According to r²SCAN, V2Rh5Si (space group Pbam) has a magnetic moment per formula unit of 0.00 μB.
At the r²SCAN level, MnAl2Si (space group P63/mmc, #194) shows a net moment of 0.00 μB/formula unit.
At the r²SCAN level, CeLaCo2Si2 (space group P4mm, #99) (remark: another spin order may be lower) shows a total spin moment of 1.58 μB/formula unit.
At the r2SCAN+rVV10 level, Ba2AuBi (space group Fm-3m, #225) shows a magnetic moment per formula unit of 0.00 μB.
According to r2SCAN+U, LiNi(SO4)2 (space group P1, #1) has a net magnetic moment of 0.33 μB per formula unit.
At the r²SCAN level, SmCuZnGe2 (space group P4/nmm, #129) (remark: 4f moments left out) shows a total magnetization per formula unit of 0.00 μB.
At the SOGGA11 level, Fe8Ni2InGa3 (space group Pm, #6) (remark: another spin order may be lower) shows a net magnetic moment of 16.39 μB per formula unit.
At the r²SCAN level, Li3La2CeS6 (space group C2/m, #12) shows a net magnetic moment of 1.00 μB/formula unit.